DFT results

| crystal | symmetry | functional | result |
|---|---|---|---|
| R-3m Ti8C5(0001) on Pm-3m KHgF3(100) | - | r2SCAN+rVV10 | shortest distance across 2.10 Å; interface dipole 0.57 eV |
| Zn8Ge4Si4BiP15(-121) surface | P1, #1 | r2SCAN | surface energy 0.88 J/m² |
| monolayer WSe2 on ZrN(100) | - | r2SCAN+rVV10 | unrelaxed work of separation 0.882 J/m²; spacing 3.03 Å; work function of the contact 2.21 eV; change of vacuum level on adding the sheet 1.55 eV |
| Sc2CoNi | P4/mmm, #123 | r2SCAN+SOC | orbital moments (spins along c, Co) 0.039 μB; orbital moments (spins along c, Ni) 0.012 μB; orbital moments (spins along a, Co) 0.041 μB; orbital moments (spins along a, Ni) 0.018 μB |